r2SCAN run on Ge7 Ni16 Y6 in Fm3̄m, Hᵢ finished: change in total cell magnetisation on addition of one hydrogen atom = 0.00 μ_B